DFT results

crystal & symmetry & functional & anisotropy constant K [MJ/m³] & magnetocrystalline energy [meV per magnetic atom] & μ₀H_a [T] & dimensionless magnetic hardness (κ) & theoretical maximum energy product [kJ/m³] & spin-only magnetisation [T] \\
\hline
FePd6Zn2 & P42/mnm & r2SCAN + SOC & 0.21 & 0.17 & 1.4 & 1.37 & 28 & 0.38 \\